Calculated properties

La4Cd3Ge (P4/mmm); r2SCAN meta-GGA; unit cell volume (Z = 1): 234.5 Å³
TiNH (P4/nmm); DFT (PBEsol); volume of the unit cell: 55.69 Å³; number of formula units Z: 2
SnSc2CdO6 (R3); r2SCAN meta-GGA; unit cell volume (hexagonal axes, 30 atoms): 372.3 Å³; volume per atom: 12.41 Å³
PbV3C (Cmcm); r2SCAN meta-GGA; unit-cell volume: 286.6 Å³; number of atoms in the cell: 20; volume per atom: 14.33 Å³
Al5In2As4P3 (R3m); DFT-LDA; volume of the unit cell (hexagonal axes, 42 atoms): 952.7 Å³; volume per atom: 22.68 Å³
AcLi3P2 (P-3m1); SCAN+rVV10; unit cell volume: 112.0 Å³; number of formula units Z: 1
Bi2S3 (R-3m); r2SCAN meta-GGA; unit cell volume (hexagonal axes): 367.8 Å³; number of atoms in the cell: 15; volume per atom: 24.52 Å³
In3GaN2As2 (Cm); r2SCAN meta-GGA; unit cell volume: 317.4 Å³; number of formula units Z: 2; volume per atom: 19.84 Å³
chalcopyrite TlCuSe2; r2SCAN meta-GGA; volume of the unit cell: 411.3 Å³; number of atoms in the cell: 16
HgAg2SiOTeSe2 (Cm); DFT (PBEsol); conventional cell volume (16 atoms): 384.5 Å³; volume per atom: 24.03 Å³
ZnNi2Si2 (P-3m1); r2SCAN meta-GGA; cell volume V: 62.40 Å³; number of formula units Z: 1
IrRh3Y4 (P4/mmm); r2SCAN meta-GGA; unit cell volume: 159.5 Å³; number of atoms in the cell: 8
K2CaBr4 (C2/m); DFT-LDA; conventional cell volume: 421.5 Å³; number of atoms in the cell: 14
Ni2Mn (I4_1/amd); r2SCAN meta-GGA; volume of the unit cell: 275.8 Å³; number of atoms in the cell: 24; volume per atom: 11.49 Å³
IrSbTe (P2_13); r²SCAN+rVV10; unit cell volume: 265.1 Å³; number of formula units Z: 4
GaIn2As2Sb (P3m1); TM; conventional cell volume (6 atoms): 169.4 Å³
NbCo2Se3 (P2_1/m); r²SCAN+rVV10; cell volume V (12 atoms): 237.1 Å³
CuPd2Mg (Fm-3m); MS0; unit cell volume (Z = 4): 223.4 Å³; volume per atom: 13.96 Å³
SrGaGeH (P3m1); DFT (PBE); cell volume (4 atoms): 80.11 Å³
Ni9MnLa2 (P4/mmm); r2SCAN meta-GGA; volume of the conventional unit cell (12 atoms): 166.1 Å³
Sc2Pb (P4/nmm); BEEF-vdW; unit-cell volume (6 atoms): 149.9 Å³
Bi3Pb2Zn2As (C2); HSE06 hybrid DFT; unit cell volume (Z = 2): 537.0 Å³; volume per atom: 33.56 Å³
AlInAsSb (R3m); PBEsol+D3(BJ); volume of the conventional unit cell (hexagonal axes): 331.4 Å³; number of formula units Z: 3; volume per atom: 27.62 Å³
InTiNi2 (Fm-3m); DFT (PBEsol); unit cell volume (16 atoms): 220.0 Å³; volume per atom: 13.75 Å³